Calculated properties

TiCo2Ni6 (C2/m) / r2SCAN / volume of the unit cell: 199.3 Å³ / number of atoms in the cell: 18